{"formula": "trigonal TlSiS3", "sg": "P-31m", "xc": "rVV10", "second-order elastic constant C44 [GPa]": 5.20, "isotropic Poisson ratio (VRH)": 0.312}
{"formula": "tetragonal Ba2MgCd4Al3", "sg": "P-4m2", "xc": "MACE-MPA-0 (machine-learned potential)", "second-order elastic constant C44 [GPa]": 26.27, "isotropic Poisson ratio (VRH)": 0.258, "isotropic aggregate V_P [km/s]": 3.397, "isotropic aggregate V_S [km/s]": 1.941, "elastic-constant Debye temperature T_D [K]": 214.0}
{"formula": "CsCl-type TiRu", "xc": "PBEsol", "second-order elastic constant C44 [GPa]": 93.81, "isotropic Poisson ratio (VRH)": 0.286, "isotropic aggregate V_P [km/s]": 6.684, "isotropic aggregate V_S [km/s]": 3.658, "elastic-constant Debye temperature T_D [K]": 502.5}
{"formula": "tetragonal Cu3BiTe4", "sg": "I-42m", "xc": "MACE-MPA-0 (machine-learned potential)", "second-order elastic constant C44 [GPa]": 8.43, "isotropic Poisson ratio (VRH)": 0.410, "isotropic aggregate V_P [km/s]": 2.800, "isotropic aggregate V_S [km/s]": 1.095, "elastic-constant Debye temperature T_D [K]": 119.6}
{"formula": "tetragonal NiPt2Zn", "sg": "P4/mmm", "xc": "PET-OMat-S (machine-learned potential)", "second-order elastic constant C44 [GPa]": 88.60, "maximum zone-centre vibrational frequency of the computational cell [cm^-1]": 221.4, "isotropic Poisson ratio (VRH)": 0.349, "isotropic aggregate V_P [km/s]": 4.281, "isotropic aggregate V_S [km/s]": 2.064, "elastic-constant Debye temperature T_D [K]": 287.1}
{"formula": "Cu2GaBiO6", "sg": "R3", "xc": "SevenNet-0 (machine-learned potential)", "second-order elastic constant C44 [GPa]": 27.16, "isotropic Poisson ratio (VRH)": 0.389, "isotropic aggregate V_P [km/s]": 4.906, "isotropic aggregate V_S [km/s]": 2.095, "elastic-constant Debye temperature T_D [K]": 314.8}
{"formula": "tetragonal MnGe4S5", "sg": "I4", "xc": "PBEsol", "remark": "not the ground state", "second-order elastic constant C44 [GPa]": 18.49, "largest local magnetic moment (spin contribution) [μ_B]": 4.224, "isotropic Poisson ratio (VRH)": 0.231, "isotropic aggregate V_P [km/s]": 4.822, "isotropic aggregate V_S [km/s]": 2.853, "elastic-constant Debye temperature T_D [K]": 355.2}
{"formula": "tetragonal Sr4GeSe5", "sg": "I4", "xc": "PET-OMAD-S (machine-learned potential)", "second-order elastic constant C44 [GPa]": 15.48, "isotropic Poisson ratio (VRH)": 0.255, "isotropic aggregate V_P [km/s]": 4.000, "isotropic aggregate V_S [km/s]": 2.294, "elastic-constant Debye temperature T_D [K]": 248.1}
{"formula": "rhombohedral NaRhTe2", "sg": "R3m", "xc": "PET-OMat-S (machine-learned potential)", "second-order elastic constant C44 [GPa]": 6.57, "isotropic Poisson ratio (VRH)": 0.360, "isotropic aggregate V_P [km/s]": 2.996, "isotropic aggregate V_S [km/s]": 1.401, "elastic-constant Debye temperature T_D [K]": 158.2}
{"formula": "Sc4Ag2HgAl", "sg": "R-3m", "case": "on the lattice of Sc4Ag2ZnAl", "xc": "PET-OMat-S (machine-learned potential)", "second-order elastic constant C44 [GPa]": 30.14, "isotropic Poisson ratio (VRH)": 0.334, "isotropic aggregate V_P [km/s]": 4.586, "isotropic aggregate V_S [km/s]": 2.292, "elastic-constant Debye temperature T_D [K]": 282.4}
{"formula": "tetragonal Rb2OsO4", "sg": "I-42m", "xc": "r2SCAN", "second-order elastic constant C44 [GPa]": 1.86, "isotropic Poisson ratio (VRH)": 0.408, "isotropic aggregate V_P [km/s]": 2.248, "isotropic aggregate V_S [km/s]": 0.887, "elastic-constant Debye temperature T_D [K]": 102.6}
{"formula": "hexagonal Nb4Zn3", "sg": "P6/mmm", "case": "at the lattice parameters of Nb4Al3", "xc": "PBEsol", "second-order elastic constant C44 [GPa]": 80.75, "isotropic Poisson ratio (VRH)": 0.233, "isotropic aggregate V_P [km/s]": 5.649, "isotropic aggregate V_S [km/s]": 3.331, "elastic-constant Debye temperature T_D [K]": 432.2}
{"formula": "tetragonal CaCoNiGe2", "sg": "I-4m2", "xc": "PET-OMat-S (machine-learned potential)", "second-order elastic constant C44 [GPa]": 54.22, "isotropic Poisson ratio (VRH)": 0.308, "isotropic aggregate V_P [km/s]": 4.747, "isotropic aggregate V_S [km/s]": 2.501, "elastic-constant Debye temperature T_D [K]": 326.7}
{"formula": "tetragonal Li2TlI3", "sg": "P-4m2", "xc": "PET-MAD-S 1.6 (machine-learned potential)", "second-order elastic constant C44 [GPa]": 6.06, "isotropic Poisson ratio (VRH)": 0.330, "isotropic aggregate V_P [km/s]": 2.253, "isotropic aggregate V_S [km/s]": 1.135, "elastic-constant Debye temperature T_D [K]": 116.5}
{"formula": "tetragonal Ba2InO4", "sg": "I4/mmm", "xc": "SevenNet-0 (machine-learned potential)", "second-order elastic constant C44 [GPa]": 34.62, "isotropic Poisson ratio (VRH)": 0.302, "isotropic aggregate V_P [km/s]": 4.725, "isotropic aggregate V_S [km/s]": 2.514, "elastic-constant Debye temperature T_D [K]": 320.6}
{"formula": "trigonal MgAcReO6", "sg": "P312", "xc": "SevenNet-0 (machine-learned potential)", "second-order elastic constant C44 [GPa]": 36.67, "isotropic Poisson ratio (VRH)": 0.350, "isotropic aggregate V_P [km/s]": 4.608, "isotropic aggregate V_S [km/s]": 2.214, "elastic-constant Debye temperature T_D [K]": 303.3}
{"formula": "rhombohedral Li2Pb2PSb", "sg": "R3m", "xc": "SevenNet-0 (machine-learned potential)", "second-order elastic constant C44 [GPa]": 0.96, "isotropic Poisson ratio (VRH)": 0.446}
{"formula": "MgCdZn2Se4", "sg": "R3m", "xc": "MACE-MPA-0 (machine-learned potential)", "second-order elastic constant C44 [GPa]": 15.67, "isotropic Poisson ratio (VRH)": 0.328, "isotropic aggregate V_P [km/s]": 3.954, "isotropic aggregate V_S [km/s]": 2.000, "elastic-constant Debye temperature T_D [K]": 224.8}
{"formula": "trigonal HfPt2O6", "sg": "P-31m", "xc": "PET-OMat-S (machine-learned potential)", "second-order elastic constant C44 [GPa]": 128.4, "isotropic Poisson ratio (VRH)": 0.311, "isotropic aggregate V_P [km/s]": 5.497, "isotropic aggregate V_S [km/s]": 2.876, "elastic-constant Debye temperature T_D [K]": 422.9}
{"formula": "hexagonal CsY2TlSe4", "sg": "P-6m2", "xc": "SevenNet-l3i5 (machine-learned potential)", "second-order elastic constant C44 [GPa]": 15.31, "isotropic Poisson ratio (VRH)": 0.291, "isotropic aggregate V_P [km/s]": 3.280, "isotropic aggregate V_S [km/s]": 1.781, "elastic-constant Debye temperature T_D [K]": 187.5}
{"formula": "trigonal CdPbTeO6", "sg": "P312", "xc": "SevenNet-l3i5 (machine-learned potential)", "second-order elastic constant C44 [GPa]": 24.40, "isotropic Poisson ratio (VRH)": 0.337, "isotropic aggregate V_P [km/s]": 4.478, "isotropic aggregate V_S [km/s]": 2.221, "elastic-constant Debye temperature T_D [K]": 306.6}
{"formula": "rhombohedral CdAs2S4", "sg": "R-3m", "xc": "PET-MAD-S 1.6+D3(BJ) (machine-learned potential)", "second-order elastic constant C44 [GPa]": 16.20, "isotropic Poisson ratio (VRH)": 0.310}
{"formula": "tetragonal Ti2Co3Al", "sg": "P4/mmm", "xc": "PET-OMat-S (machine-learned potential)", "second-order elastic constant C44 [GPa]": 82.40, "isotropic Poisson ratio (VRH)": 0.293, "isotropic aggregate V_P [km/s]": 6.353, "isotropic aggregate V_S [km/s]": 3.439, "elastic-constant Debye temperature T_D [K]": 489.0}
{"formula": "tetragonal Sc2FeAlC", "sg": "P4/mmm", "xc": "MACE-MPA-0 (machine-learned potential)", "second-order elastic constant C44 [GPa]": 70.95, "isotropic Poisson ratio (VRH)": 0.231, "isotropic aggregate V_P [km/s]": 6.996, "isotropic aggregate V_S [km/s]": 4.140, "elastic-constant Debye temperature T_D [K]": 553.3}